Calculated properties

formula, space group, functional, remark, result
CsMg2I5, C2, GAM, doubtful, direction-averaged hole mass m_h (harmonic mean) 2.648 m0
Pb2Ge2SeSTe2, Pm, DFT-PBEsol, doubtful, direction-averaged hole mass m_h (harmonic mean) 0.134 m0
YLiO2, P6_3/mmc, TASK, -, direction-averaged hole mass m_h (harmonic mean) 1.508 m0; median energy of optical excitations 11.21 eV
RbKZn2As2, P-3m1, DFT (r2SCAN), -, direction-averaged hole mass m_h (harmonic mean) 0.132 m0